Calculations on Hf<sub>2</sub>SiGeO<sub>8</sub> in Pmma, #51 with GGA-PBEsol yield a conventional cell volume of 255.5 Å³ and a number of formula units Z of 2. With PET-OMat-S (machine-learned potential), we obtain for Co<sub>3</sub>VTe<sub>4</sub> in P-43m, #215 a conventional cell volume of 184.5 Å³ and a number of formula units Z of 1.